Calculated properties

| Formula | Space group | System | Method | Result |
|---|---|---|---|---|
| CsCl-type ZrIr | - | - | optB88-vdW | Ir spin magnetic moment m_s 0.00 μB |
| Li2CaOsO6 | P21/c | - | hybrid DFT (HSE06) | theoretical bandgap energy 2.01 eV |
| CuSn2 | Fm-3m | - | HSE12s | compression modulus 65 GPa |
| TiMnCoSi | F-43m | - | DFT (r2SCAN) | ratio of bulk modulus to shear modulus 1.55; longitudinal wave velocity 8.03 km/s; v_t 4.73 km/s; average sound speed v_avg 5.24 km/s; Debye temperature θ_D 693 K; glass limit of κ_lat 1.9 W/(m·K) |
| tetragonal In2TeS2 | I41md | free holes | HSE06+SOC | Seebeck coefficient at 600 K and a carrier concentration of 1e+18 cm⁻³ 724 μV K⁻¹; Seebeck coefficient at 600 K and a carrier concentration of 1e+19 cm⁻³ 526 μV K⁻¹; Seebeck coefficient at 600 K and a carrier concentration of 1e+20 cm⁻³ 332 μV K⁻¹; Seebeck coefficient at 600 K and a carrier concentration of 1e+21 cm⁻³ 153 μV K⁻¹ |
| epsilon-cobalt monosilicide | - | - | rev-vdW-DF2 | atomic volume 10.8 A^3/atom |
| spinel disodium tungstate | - | - | hybrid DFT (HSE06) | theoretical smallest valence-to-conduction band separation at the same k-point 6.76 eV |
| triclinic Ba4YPu3O12 | P-1 | - | r2SCAN+U | energy separation between the spin-up and spin-down valence band maxima 0.08 eV; spin splitting between the conduction band edges 0.42 eV |
| rhombohedral KNdS2 | R-3m | T/K = 300 | r2SCAN+rVV10 | phonon frequency below which 50% of the heat is carried 65 cm⁻¹; phonon frequency below which 90% of the heat is carried 125 cm⁻¹ |
| h-ScRuSi | - | (10-10) surface, t_film = 17.8 Å | HISS+SOC | average DOS within approximately ±0.2 eV of the Fermi level 0.200 states/eV per atom |
| tetragonal Mn2Al2Si | P4/nmm | - | DFT (r2SCAN) | mass density 4.62 g/cm^3; energy relative to the most stable decomposition products 44 meV per atom; E_coh per atom 3.94 eV/atom; total density of states (TDOS) at E_F 0.39 per eV per atom |
| NiTa2O6 | P321 | - | hybrid DFT (HSE06) | theoretical bandgap energy 4.37 eV |